{"compound": "RbVO₂(SO₄)·3H₂O", "space_group": "P2₁", "method": "r²SCAN", "remark": "signs depend on the cell's orientation", "piezoelectric stress coefficient (e34) [C/m²]": -0.08, "piezoelectric stress coefficient (e36) [C/m²]": 0.14}
{"compound": "NbZnLaBaO₆", "space_group": "P1", "method": "r²SCAN", "remark": "signs depend on the cell's orientation", "piezoelectric stress coefficient (e21) [C/m²]": 0.09, "piezoelectric stress coefficient (e22) [C/m²]": 1.44, "piezoelectric stress coefficient (e23) [C/m²]": 0.45, "piezoelectric stress coefficient (e24) [C/m²]": -0.18, "piezoelectric stress coefficient (e25) [C/m²]": 0.01, "piezoelectric stress coefficient (e26) [C/m²]": -0.07}
{"compound": "CoK₆Se₄", "space_group": "P6₃mc", "method": "r2SCAN+rVV10 and HSE06", "remark": "signs depend on the cell's orientation", "piezoelectric stress coefficient (e15) [C/m²]": 0.04, "piezoelectric stress coefficient (e31) [C/m²]": 0.16, "piezoelectric stress coefficient (e33) [C/m²]": -0.41}
{"compound": "SnKAs", "space_group": "P6₃mc", "method": "r2SCAN+rVV10 and r2SCAN", "remark": "signs depend on the cell's orientation", "piezoelectric stress coefficient (e15) [C/m²]": -0.18, "piezoelectric stress coefficient (e31) [C/m²]": -0.18, "piezoelectric stress coefficient (e33) [C/m²]": -0.08}
{"compound": "GeVMoO₆", "space_group": "Pc", "method": "r2SCAN+U and HSE06", "remark": "signs depend on the cell's orientation", "piezoelectric stress coefficient (e31) [C/m²]": 0.31, "piezoelectric stress coefficient (e32) [C/m²]": 0.34, "piezoelectric stress coefficient (e33) [C/m²]": -0.14, "piezoelectric stress coefficient (e35) [C/m²]": -0.12}